hybrid DFT (HSE06) predicts that Tl₃Cd₂SbO₆ (C2/m) has a computed Eg^dir of 1.89 eV, a computed Eg^SOC of 1.29 eV and a computed direct band gap with SOC of 1.82 eV. HSE06 with spin–orbit coupling gives AgSnAsTe₃ (P2₁/m) an undoped conductivity-to-relaxation-time ratio in the third most conductive principal direction at 300 K of 7.3e-05 ×10¹⁸ per Ω m s, an undoped conductivity-to-relaxation-time ratio in the third most conductive principal direction at 600 K of 0.037 ×10¹⁸ per Ω m s and an undoped conductivity-to-relaxation-time ratio in the third most conductive principal direction at 900 K of 0.36 ×10¹⁸ per Ω m s. DFT (r2SCAN) predicts that B2 ScAg (Pm-3m) has a density of states at the Fermi level of 0.68 per eV per atom. r2SCAN+rVV10 gives C₂₀H₁₃IO₂S (P1̄) a cell volume per atom of 11 Å³ per atom. r2SCAN+rVV10 gives ScInS₃ (P2₁/m) a band gap pressure coefficient of -183 meV/GPa, a computed derivative of the band gap with respect to ln V of 5.20 eV and a B of 28.4 GPa. DFT (r2SCAN) predicts that La₂IrSi (P2₁/m) has a heat of formation of -0.8 eV per atom. DFT (r2SCAN) predicts that Ca₄Al₃Sn (Pmm2) has a lightness (L*) of 74, a colour parameter a* of 7, a b* of 4 and a metric chroma C*ab of 9. DFT-PBEsol predicts that a neutral Fe interstitial (Feᵢ) in RbAg₂FeV₂O₈ (P3̄) (42-atom cell) (remark: not the ground state) has a computed ε(lowest unoccupied) − ε(highest occupied) of 0.016 eV. hybrid DFT (HSE06) gives a N substitutional on O (N_O) in aluminium vanadate (C2/m) (site 4i at 0.14 0 0.01) (remark: further charges may be stable) a (3+/2+) CTL above the VBM of 1.31 eV, a (3+/2+) CTL below the CBM of 2.56 eV, a (2+/1−) CTL above the VBM of 1.96 eV and a (2+/1−) CTL below the CBM of 1.91 eV. DFT (r2SCAN) predicts that CaZrPt (P4/nmm) has a magnitude of the Zr quadrupole coupling constant of 22.2 MHz and a highest NQR transition frequency for Zr of 6.65 MHz. PET-OMat-S (machine-learned potential) gives Ga₂Al₂BP₅ (R3m) a cell volume per atom of 19 Å³ per atom. hybrid DFT (HSE06) predicts that the (110) surface of Mg2Sc3Ni2 (Cmmm) (3.6 Å film) (remark: doubtful) has a workfunction of 3.6 eV. r2SCAN+rVV10 with HSE06 band edges gives I41/amd WB(001) on Pa-3 MgSe2(100) (remark: this method failed a lab check: a barrier's change between two metals on one substrate) an n-type Schottky barrier height of 1.75 eV and a p-type Schottky barrier height of 0.91 eV. r2SCAN+U+rVV10 gives titanium(III) chloride (C2/c) an effective mass of electrons of 15.00 m_e. hybrid DFT (HSE06) predicts that AuSe₆Cl₂ (P1̄) has a largest magnitude of the magnetisation integrated over one Au-centred atomic sphere of 0.36 Bohr magnetons and a largest magnitude of the magnetisation integrated over one Cl-centred atomic sphere of 0.11 Bohr magnetons. r2SCAN+U predicts that NaFe₂(HPO₄)(PO₄) (P1̄) has a shear modulus G of 14.2 GPa, an E-modulus of 37.8 GPa, a Poisson's ratio of 0.34, a calculated density of 2.94 g cm⁻³, a B of 35.4 GPa and a universal anisotropy index A^U of 1.8.